DFT results

With RPBE, we obtain for the (11-21) surface of NiRhGe [P-62m] an energy of carbon adsorption with the revised Perdew–Burke–Ernzerhof (RPBE) functional of 2.03 eV.

Calculations on TlTiF4 [Imma] with r2SCAN yield a volume of 17.7 A^3/atom.